Crystal; Space group; Theory; Real permittivity ε′ at 633 nm; ε2 at 633 nm
Zr4In5Ga2; P2/m; r²SCAN; 6.3; 24
tetragonal HgPu2O2; I4/mmm, No. 139; r²SCAN; -3.1; 7.1
monoclinic KBaAu2H6; C2/c, No. 15; r²SCAN; 2.6; 1.8
orthorhombic V2Rh5Ir; Amm2, No. 38; r²SCAN; 4.1; 69